DFT results

FeGa3 (P2/c)
functional: r2SCAN
net moment: 0.00 μB/formula unit

Na2O2 (Immm)
functional: HSE06
net moment: 0.00 μB/formula unit

La3MnC3 (Cmcm, orthorhombic)
functional: r2SCAN
net moment: 0.00 μB/formula unit

Ra3Ba2Zr3O11 (P4mm, tetragonal)
functional: r2SCAN
net moment: 0.00 μB/formula unit

K2In7 (P-3m1, trigonal)
functional: r2SCAN
net moment: 0.00 μB/formula unit

LiYZr15O30 (P1, triclinic)
functional: r2SCAN
net moment: 0.00 μB/formula unit

ZrIBr (P-6m2, hexagonal)
functional: r2SCAN+rVV10
net moment: 0.00 μB/formula unit

MgCoCr4O8 (F-43m)
functional: r2SCAN+U
net moment: 3.00 μB/formula unit

In5BiSb3As (R3m, rhombohedral)
functional: r2SCAN+rVV10
net moment: 0.00 μB/formula unit

TaV3Cr2Co2 (I4mm, tetragonal)
functional: PBEsol
remark: another spin order may be lower
net moment: 1.59 μB/formula unit

Cs2LiOsC6N6 (Fm-3m, cubic)
functional: r2SCAN
remark: another spin order may be lower
net moment: 1.00 μB/formula unit

CsK3SeS (R-3m)
functional: HSE06
net moment: 0.00 μB/formula unit

Mg4RhZn (I422, tetragonal)
functional: r2SCAN-L
net moment: 0.00 μB/formula unit

PdTe2 (Pnnm, orthorhombic)
functional: r2SCAN
net moment: 0.00 μB/formula unit

CsB2C4 (P-6m2)
functional: r2SCAN
net moment: 0.00 μB/formula unit

Pt3AgO (P2/m, monoclinic)
functional: r2SCAN
net moment: 0.00 μB/formula unit

double perovskite Sr2MnTeO6 (P21/c, monoclinic)
functional: r2SCAN
net moment: 0.00 μB/formula unit

YRuB2 (Pnma, orthorhombic)
functional: r2SCAN+rVV10
net moment: 0.00 μB/formula unit

IrBeAl (Fdd2, orthorhombic)
functional: r2SCAN
net moment: 0.00 μB/formula unit

LiMgTiRuO6 (R3)
functional: r2SCAN
net moment: 0.00 μB/formula unit

Mg2CoO4 (Fd-3m, cubic)
functional: r2SCAN+U
net moment: 0.00 μB/formula unit

CoNiAl2 (Pm, monoclinic)
functional: PBEsol
net moment: 0.30 μB/formula unit

Ca3Si2O7 (Ima2)
functional: r2SCAN
net moment: 0.00 μB/formula unit

NaCrTiO4 (Pmma, orthorhombic)
functional: r2SCAN
net moment: 0.00 μB/formula unit

Ti4CrFe2Ir (R3m, rhombohedral)
functional: PBEsol
net moment: 0.34 μB/formula unit

ZnMnGa4S8 (P-4, tetragonal)
functional: r2SCAN+rVV10
net moment: 0.00 μB/formula unit

Ti3Nb2WO14 (P21/m, monoclinic)
functional: r2SCAN+rVV10
net moment: 0.00 μB/formula unit

Na2ReCl6 (P-1, triclinic)
functional: r2SCAN+rVV10
net moment: 0.00 μB/formula unit

LuCrO4 (I41/amd)
functional: PBE
net moment: 1.00 μB/formula unit

HfTaCo4 (F-43m, cubic)
functional: r2SCAN
net moment: 4.82 μB/formula unit

B1 HfN
functional: r2SCAN+rVV10
net moment: 0.00 μB/formula unit

BeAl2Ge2As4 (I41/amd, tetragonal)
functional: r2SCAN+rVV10
net moment: 0.00 μB/formula unit